Simulation summary

r2SCAN+U predicts that cubic Cr4 Fe1 Mg1 O8 in F-43m has a unit cell volume of 586.9 Å³ and a number of formula units Z of 4.

r2SCAN gives orthorhombic disodium disilicate in Pbcn a unit cell volume of 482.4 Å³ and a number of atoms in the cell of 36.

optB86b-vdW gives rutile-type chromium(IV) oxide a unit cell volume (Z = 2) of 56.70 Å³.

r2SCAN+rVV10 predicts that Ag3AuGa4Te8 in P-4 has a unit cell volume (Z = 1) of 479.7 Å³.

optB86b-vdW predicts that Pt2NiSn in P4/mmm has a unit cell volume (4 atoms) of 61.19 Å³.

HSE06+D3 gives C4H6N2S3 in P21/c a unit cell volume (Z = 8) of 1520 Å³.

r2SCAN+rVV10 gives Mo2CoNi in Pmm2 a unit cell volume (Z = 1) of 50.59 Å³.

PBEsol gives hexagonal titanium(IV) oxide in P63/mmc a unit cell volume (Z = 4) of 290.4 Å³.